r2SCAN+rVV10 gives La₅P₄S (space group I4/mmm) an energy above the convex hull of 14 meV atom⁻¹, an atomisation energy per atom of 5.82 eV atom⁻¹, an electronic density of states at the Fermi level N(E_F) of 0.21 per eV per atom, a bare Sommerfeld coefficient of 4.9 mJ/(mol K²) and a D_calc of 5.20 g/cc. r2SCAN+rVV10 gives AcCr₄Se₈ (space group R3̄m) an energy above the convex hull of 70 meV atom⁻¹, an atomisation energy per atom of 4.16 eV atom⁻¹, an electronic density of states at the Fermi level N(E_F) of 0.29 per eV per atom, a bare Sommerfeld coefficient of 9.0 mJ/(mol K²), a D_calc of 5.44 g/cc and a DFT+SOC formation energy of -1.050 eV atom⁻¹. r2SCAN predicts that Y₄PdSe₃ (space group Cmmm) has an energy above the convex hull of 31 meV atom⁻¹, an atomisation energy per atom of 5.25 eV atom⁻¹, an electronic density of states at the Fermi level N(E_F) of 0.48 per eV per atom, a bare Sommerfeld coefficient of 9.12 mJ/(mol K²) and a D_calc of 5.98 g/cc. r2SCAN predicts that Nb3Ru3Ge2Si (space group P31m) has an energy above the convex hull of 0.0 meV atom⁻¹, an atomisation energy per atom of 6.18 eV atom⁻¹, an electronic density of states at the Fermi level N(E_F) of 0.62 per eV per atom, a bare Sommerfeld coefficient of 13.05 mJ/(mol K²) and a D_calc of 9.19 g/cc. r2SCAN gives Y₁₂Zn₆Sn (space group Im3̄) an energy above the convex hull of 77 meV atom⁻¹, an atomisation energy per atom of 3.54 eV atom⁻¹, an electronic density of states at the Fermi level N(E_F) of 0.58 per eV per atom, a bare Sommerfeld coefficient of 26.0 mJ/(mol K²), a D_calc of 5.19 g/cc and a DFT+SOC formation energy of -0.299 eV atom⁻¹. r2SCAN gives Zr₂CuBi₃ (space group P4̄m2) an energy above the convex hull of 96 meV atom⁻¹, an atomisation energy per atom of 3.93 eV atom⁻¹, an electronic density of states at the Fermi level N(E_F) of 0.63 per eV per atom, a bare Sommerfeld coefficient of 8.94 mJ/(mol K²), a D_calc of 10.09 g/cc and a DFT+SOC formation energy of -0.214 eV atom⁻¹. r2SCAN gives SrGe₂ (space group R3̄m) an energy above the convex hull of 11 meV atom⁻¹, an atomisation energy per atom of 3.75 eV atom⁻¹, an electronic density of states at the Fermi level N(E_F) of 0.09 per eV per atom, a bare Sommerfeld coefficient of 0.60 mJ/(mol K²) and a D_calc of 4.96 g/cc. r2SCAN predicts that Sr₃LaAl₃TaO₁₂ (space group Amm2) has an energy above the convex hull of 55 meV atom⁻¹, an atomisation energy per atom of 6.38 eV atom⁻¹, an electronic density of states at the Fermi level N(E_F) of 0.26 per eV per atom, a bare Sommerfeld coefficient of 12.4 mJ/(mol K²), a D_calc of 6.19 g/cc and a DFT+SOC formation energy of -3.274 eV atom⁻¹. r2SCAN predicts that CoPd₂ (space group C2/m) has an energy above the convex hull of 30 meV atom⁻¹, an atomisation energy per atom of 4.30 eV atom⁻¹, an electronic density of states at the Fermi level N(E_F) of 0.71 per eV per atom, a bare Sommerfeld coefficient of 5.01 mJ/(mol K²) and a D_calc of 10.86 g/cc. r2SCAN predicts that rhombohedral Ni₃C has an energy above the convex hull of 76 meV atom⁻¹, an atomisation energy per atom of 5.32 eV atom⁻¹, an electronic density of states at the Fermi level N(E_F) of 0.67 per eV per atom, a bare Sommerfeld coefficient of 6.36 mJ/(mol K²) and a D_calc of 8.15 g/cc. Experiment gives Ni3C (trigonal, R-3c) a density of 7.957 g/cm³. r2SCAN gives Ba₂YPtO₆ (space group Fm3̄m) an energy above the convex hull of 0.0 meV atom⁻¹, an atomisation energy per atom of 5.60 eV atom⁻¹, an electronic density of states at the Fermi level N(E_F) of 0.46 per eV per atom, a bare Sommerfeld coefficient of 10.8 mJ/(mol K²), a D_calc of 7.43 g/cc and a DFT+SOC formation energy of -2.527 eV atom⁻¹. r2SCAN gives NiAu₂Sn₄ (space group R3̄m) an energy above the convex hull of 61 meV atom⁻¹, an atomisation energy per atom of 3.60 eV atom⁻¹, an electronic density of states at the Fermi level N(E_F) of 0.45 per eV per atom, a bare Sommerfeld coefficient of 7.42 mJ/(mol K²), a D_calc of 10.01 g/cc and a DFT+SOC formation energy of -0.100 eV atom⁻¹.